DFT results

ScGeSbTe4 [No. 160], (0001)-plane biaxial strain: +3%, cell clamped out of plane; rVV10; minimum optical phonon frequency ω_min at the Γ point (imaginary modes negative): 28.15 cm^-1
NbPb2CGe2 [I-4m2]; SevenNet-0 (machine-learned potential); minimum optical phonon frequency ω_min at the Γ point (imaginary modes negative): -57.06 cm^-1
ZnTi2N MAX phase; PET-MAD-S 1.6 (machine-learned potential); minimum optical phonon frequency ω_min at the Γ point (imaginary modes negative): 80.50 cm^-1
Zn2Cu3Sr [No. 191]; SevenNet-0 (machine-learned potential); minimum optical phonon frequency ω_min at the Γ point (imaginary modes negative): 45.13 cm^-1
TaMnIr2 [I-4m2]; r²SCAN (remark: not the ground state); minimum optical phonon frequency ω_min at the Γ point (imaginary modes negative): 99.03 cm^-1
Zr2S [P63/mmc], -0.75% uniaxial strain along [0001]; HSE; minimum optical phonon frequency ω_min at the Γ point (imaginary modes negative): 91.05 cm^-1
Sc2Se3 [Immm], +1% uniaxial strain along [010], other dimensions held; PET-OMat-S (machine-learned potential); minimum optical phonon frequency ω_min at the Γ point (imaginary modes negative): 60.02 cm^-1
ZnMg3O4 [No. 129]; GGA-PBEsol; minimum optical phonon frequency ω_min at the Γ point (imaginary modes negative): 91.14 cm^-1; average lattice thermal conductivity at 300 K: 17.91 W m⁻¹ K⁻¹; lattice thermal conductivity perpendicular to the c axis at 300 K: 19.80 W m⁻¹ K⁻¹; lattice thermal conductivity κL along c at 300 K: 14.15 W m⁻¹ K⁻¹; mean κ_lat of the monoisotopic crystal at T = 300 K: 18.54 W m⁻¹ K⁻¹